Q: What does r2SCAN+rVV10 give for the interface between Cu(111) and ZrO2-terminated BaZrO<sub>3</sub>(001) (remark: this method failed a lab check: a work of adhesion's change between two substrates)?
A: The reversible work per unit area to separate the interface into two free surfaces is 1.09 J/m2, the work of adhesion W<sub>ad</sub> (at most 2γ_metal) is 1.09 J/m2 and the contact angle is 114 deg.